crystal & space group & case & theory & remark & result \\
\hline
Au₃Ba₂MgZn₄ & P4̄m2 & - & HISS & - & mean density of states in a window of roughly ±0.4 eV centred on EF 0.442 states/eV per atom \\
Mg₂S₄SeZn₃ & I4̄m2 & N_S defect, Wyckoff 4f, x = 0, y = 0.5, z = 0.64 & DD-RSH-CAM & - & (0/-1) charge transition level above the VBM 1.18 eV; (0/-1) charge transition level below the CBM 3.07 eV \\
HfMo₂O₈ & P3̄1c & Va_O defect, 12i site at (0.16, 0.5, 0.13), under the growth conditions most favorable for the defect & r2SCAN+rVV10 with HSE06 band edges & further charges may be stable & defect formation energy with EF halfway between the VBM and CBM 0.54 eV \\
Ba₂Ge₃Pd & Fmmm & - & DFT (r2SCAN) & - & imaginary part of the interband dielectric function at 0.5 eV 33; imaginary part of the interband dielectric function at 0.75 eV 25; imaginary part of the interband dielectric function at 1 eV 19; imaginary part of the interband dielectric function at 1.25 eV 16; imaginary part of the interband dielectric function at 1.5 eV 12; imaginary part of the interband dielectric function at 2 eV 8.8 \\